Compound, Space group, Theory, Remark, Conventional cell volume [Å³], Number of formula units Z
CrPdNi4, "F-43m, No. 216", PET-OMat-S (machine-learned potential), not the ground state, 287.7, 4